Simulation summary

Crystal  Space group  System  experiment  Theory  Remark  Result
BaRhAl₉  P6₃/mmc, No. 194  -  -  r2SCAN  -  absorption cross section per particle volume (C_abs/V) for a small sphere immersed in water, 400 to 700 nm 10 μm²/μm³; absorption cross section per particle volume (C_abs/V) for a small sphere immersed in water, 700 to 1350 nm 3.3 μm²/μm³
Mn₃Rh₂Se₈  C2/m, No. 12  -  -  r2SCAN  -  Rh-site Vzz 2.43 ×10²¹ V/m²; quadrupole asymmetry parameter for rhodium 0.35
SrCa₂LaTe₄  P2/m, No. 10  -  -  r²SCAN+rVV10  -  visible transmittance T_vis at a film thickness of 10 nm 89 %; spectral width of the hyperbolic regime 0.00 eV; mean imaginary part of the interband dielectric function from 800 to 2500 nm 1.0
Y₂CuGe₄O₁₂  P1̄, No. 2  600 K  -  r2SCAN  -  frequency ω at which the normalized cumulative κL of 100 nm grains reaches 50% 67 1/cm; frequency ω at which the normalized cumulative κL of 100 nm grains reaches 90% 271 1/cm
TlMoHBr₆  C2, No. 5  -  -  r²SCAN+U+rVV10  -  energy separation to the next valence band of the same spin 0.48 eV
Ti₂SnN(112̄0)  P6₃/mmc, No. 194  film 6.3 angstroms in thickness  -  HSE03  -  workfunction 3.88 eV
Al₂Si₂O₇  C2/c, No. 15  -  Al2Si2O7 (metakaolinite): density 2.6 g/cm³ (298 K)  r²SCAN+U  -  calculated density 3.19 g/cm³; energy above the lowest-energy combination of other phases 8 meV per atom
Rh₂NiGe(110)  Fm3̄m, No. 225  film 8.3 angstroms in thickness  -  PBEsol+DMFT  -  largest screened d-shell local moment in the paramagnetic phase 0.703 Bohr magnetons; max. instantaneous d moment 1.200 Bohr magnetons
Ir₅PdAl₆  Cmmm, No. 65  -  -  r2SCAN  metallic, and in good metals electrons carry most of the heat  Pugh's ductility index (B/G) 3.95; longitudinal elastic wave velocity (vl) 5.01 km s⁻¹; transverse elastic wave velocity vt 2.18 km s⁻¹; average sound velocity 2.46 km s⁻¹; θ_Debye 307 K; theoretical minimum κL 0.92 W m⁻¹ K⁻¹
In₂B₂PSb₃  P4̄m2, No. 115  -  -  r2SCAN  -  bulk modulus 72 GPa
BaAgInGe₂(112)  I4̄m2, No. 119  top layer Ge, then BaAgIn  -  r2SCAN  -  specific surface energy 0.51 J/m^2
Ti₈PdSn₂  C2/m, No. 12  -  -  r2SCAN  metallic, and in good metals electrons carry most of the heat  Pugh's ductility index (B/G) 2.51; longitudinal elastic wave velocity (vl) 5.35 km s⁻¹; transverse elastic wave velocity vt 2.73 km s⁻¹; average sound velocity 3.05 km s⁻¹; θ_Debye 349 K; theoretical minimum κL 0.89 W m⁻¹ K⁻¹
Y₂RhZn  P4/mmm, No. 123  -  -  r2SCAN  -  interband imaginary permittivity ε″ at 0.5 eV 27; interband imaginary permittivity ε″ at 0.75 eV 14; interband imaginary permittivity ε″ at 1 eV 23; interband imaginary permittivity ε″ at 1.25 eV 20; interband imaginary permittivity ε″ at 1.5 eV 16; interband imaginary permittivity ε″ at 2 eV 11
SrZnAsBr  R3̄m, No. 166  -  -  r²SCAN+rVV10  -  Br-site Vzz 0.86 ×10²¹ V/m²; quadrupole asymmetry parameter for bromine 0.00; magnitude of CQ(Br) 6.39 MHz; highest NQR transition frequency for Br 3.20 MHz
lanthanum dibromide (LaBr₂)  I4/mmm, No. 139  (001) surface  -  r²SCAN+rVV10  -  workfunction 3.84 eV
Cu2BiAlSe4  I-42m  -  -  SevenNet-0 (machine-learned potential)  -  formation energy -0.42 eV/atom
RhMo₃O₁₂  P1, No. 1  -  -  r²SCAN+U  -  net moment per magnetic atom from an unconstrained noncollinear calculation 0.00 Bohr magnetons
TlInS  Cmcm, No. 63  (001) in-plane biaxial strain of -1.6%  -  LDA  -  volume 24.9 A^3/atom
Ni₂MoO₆  Pbcn, No. 60  -  -  r²SCAN+U  -  calculated density 5.80 g/cm³; energy above the lowest-energy combination of other phases 125 meV per atom
MgZr₂Pt₉  P4/mmm, No. 123  (110) in-plane biaxial strain of -1%  -  EAM (force field)  -  strain energy per atom 0.480 meV per atom; average of the two in-plane principal stresses (tension taken as positive) -0.436 GPa
CdPbF₆  R3̄, No. 148  -  -  LDA  -  lowest optical-branch frequency at the BZ center (negative for an imaginary mode) 57.11 1/cm
PtC₆N₄H₁₂Cl₂  P1̄, No. 2  -  -  r²SCAN+rVV10  -  magnetic moment per atom 0.00 μB/atom
Cs₂Hg₃I₈  Cm, No. 8  -  -  r²SCANh  -  calculated energy gap 2.74 eV
Ti₆RuAs₂  P6̄2m, No. 189  -  -  r2SCAN  -  magnetic moment per atom 0.14 μB/atom